DFT results

C40 TaGe$_2$ (10-10), terminated by a half layer of Ta, with 2 Ge beneath by DFT-r2SCAN -> surface energy 1.63 J m⁻²
AgTiF$_6$ (P-1, #2) by DFT-HSE06 -> Δn at 193 nm (HSE06 bands) 0.176, n(193 nm, HSE06) 1.88
Sr$_6$MnIn(BO$_3$)$_6$ (1-12) (P-1, #2), O-terminated, with O, 2 O, B and Sr beneath, from the bulk band edges by DFT-HSE06 -> surface EA 3.28 eV
Ca5Sn2As6 (Pbam) by DFT-HSE06 -> theoretical smallest direct band-gap energy E$_g$,dir 0.90 eV, theoretical SOC-corrected band gap 0.79 eV, theoretical lowest direct energy gap with spin–orbit effects 0.83 eV